Simulation summary

NaTbP₄O₁₂ (P2₁/c, No. 14) | DFT-r2SCAN | electrons per atom (filled shells, Tb 5d): 1.1 | band centre from the valence band top (filled shells, Tb 5d): -3.49 eV | electrons per atom (filled shells, P 3p): 1.1 | band centre from the valence band top (filled shells, P 3p): -5.55 eV | electrons per atom (filled shells, O 2p): 5.0 | band centre from the valence band top (filled shells, O 2p): -2.68 eV
HfRh₅Ni₂ (I4/mmm, No. 139) | PET-OMat-S (machine-learned potential) | shear modulus (Hill average): 98.59 GPa | Young's modulus (Hill average): 255.9 GPa | elastic constant C11: 308.2 GPa | elastic constant C12: 160.1 GPa | elastic constant C13: 171.3 GPa | elastic constant C33: 279.2 GPa
BaPr₂Sc₂O₇ (P4₂/mnm, No. 136) | DFT-r2SCAN | hole mass (in the ab plane): 7.1 m_e | hole mass (along c): 7.8 m_e
Cd₅SeS₄ (R3m, No. 160), free holes | HSE06 with spin–orbit coupling | Seebeck coefficient at 300 K (doping 1e+18 per cm³): 430 μV/K | Seebeck coefficient at 300 K (doping 1e+19 per cm³): 233 μV/K | Seebeck coefficient at 300 K (doping 1e+20 per cm³): 66 μV/K | Seebeck coefficient at 300 K (doping 1e+21 per cm³): 24 μV/K
Li2AgRhF8 (Cmmm) | DFT-r2SCAN | distance to the next valence band of its spin: 0.02 eV
Cr (110) on K-terminated KMgF₃ (001) (cubic perovskite type) | r²SCAN+rVV10 | spacing: 2.76 Å
CsYCdSe₃ (Cmcm, No. 63), antisite Cs on the Cd sublattice, growth conditions giving the lowest defect formation energy | r²SCAN+rVV10 with HSE06 band edges | formation energy with Fermi level in mid gap: 2.44 eV
Sn₂Se₃S (Pmn2₁, No. 31) | r²SCAN+rVV10 | electron mass (along a): 0.32 m_e | electron mass (along b): 0.33 m_e | electron mass (along c): 0.44 m_e
BaNd₂Sc₂O₇ (P4₂/mnm, No. 136) | DFT-r2SCAN | mean electron mass: 0.83 electron masses
KNaMnI₄ (P2₁/m, No. 11) | r²SCAN+U+rVV10 | calculated least direct gap: 3.77 eV | calculated band gap with spin-orbit coupling: 3.55 eV
BaIn4Ge2 (P42/mnm), (001) surface, 4.5 Å film | DFT-r2SCAN (remark: doubtful) | work function: 3.6 eV
YHf2N3 (P-3m1) | PBEsol with spin–orbit coupling | resistivity at 300 K (a): 13 μΩ cm | resistivity at 300 K (c): 13 μΩ cm
Cs₂TlTiOF₅ (I4mm, No. 107) | DFT-r2SCAN | field gradient Vzz (Cs): 2.97 ×10²¹ V/m² | field gradient's asymmetry (Cs): 0.01 | quadrupole coupling size (Cs): 0.246 MHz | highest NQR line (Cs): 0.053 MHz | field gradient Vzz (Tl): -10.1 ×10²¹ V/m² | field gradient's asymmetry (Tl): 0.00
L12 PtPd₃ | DFT (LDA) (remark: without LO-TO splitting) | top optical phonon: 231 cm⁻¹
TbAs (100)/PdS (001) | r²SCAN+rVV10 | shortest distance across: 2.53 Å | interface dipole: -1.33 eV
ZrZn₄ (Fm-3m, No. 225) | DFT-r2SCAN | mean Bader charge (Zr): 1.41 e | mean Bader charge (Zn): -0.35 e